monoclinic Pd$_8$Pt$_2$Bi [C2/m, monoclinic]
functional: DFT (r2SCAN)
elastic constant (C44): 66.9 GPa
elastic constant (C55): 27.4 GPa
elastic constant (C66): 56.1 GPa
elastic constant (C15): -16.7 GPa
elastic constant (C25): -8.3 GPa
elastic constant (C35): 20.8 GPa

tetragonal MnAgZn$_2$ [P4/mmm, tetragonal]
functional: DFT (r2SCAN)
elastic constant (C11): 159 GPa
elastic constant (C12): 51.0 GPa
elastic constant (C13): 92.0 GPa
elastic constant (C33): 117 GPa
elastic constant (C44): 67.2 GPa
elastic constant (C66): 28.5 GPa

Hf4Mn3Rh [P2/m]
functional: DFT (r2SCAN)
elastic constant (C11): 164 GPa
elastic constant (C12): 89.0 GPa
elastic constant (C13): 55.8 GPa
elastic constant (C22): 181 GPa
elastic constant (C23): 91.0 GPa
elastic constant (C33): 186 GPa

monoclinic C$_9$H$_{11}$N$_3$O$_2$ [Cc, monoclinic]
functional: r2SCAN+rVV10
elastic constant (C11): 15.2 GPa
elastic constant (C12): 7.6 GPa
elastic constant (C13): 8.2 GPa
elastic constant (C22): 37.6 GPa
elastic constant (C23): 8.3 GPa
elastic constant (C33): 16.4 GPa

CsRu(NH3)6(ClO4)2Cl2 [R-3]
functional: r2SCAN+rVV10
elastic constant (C15): -0.1 GPa

orthorhombic MnP [Pnma]
functional: DFT (r2SCAN)
elastic constant (C11): 286 GPa
elastic constant (C12): 41.2 GPa
elastic constant (C13): 41.7 GPa
elastic constant (C22): 185 GPa
elastic constant (C23): 39.8 GPa
elastic constant (C33): 252 GPa

K2Cu2ThS4 [C2/m]
functional: DFT (r2SCAN)
elastic constant (C11): 103 GPa
elastic constant (C12): 15.7 GPa
elastic constant (C13): 21.6 GPa
elastic constant (C22): 99.1 GPa
elastic constant (C23): 20.3 GPa
elastic constant (C33): 63.9 GPa

cubic Ta$_3$PdAl$_2$C [Fd$\bar{3}$m, cubic]
functional: DFT (r2SCAN)
elastic constant (C11): 392 GPa
elastic constant (C12): 128 GPa
elastic constant (C44): 153 GPa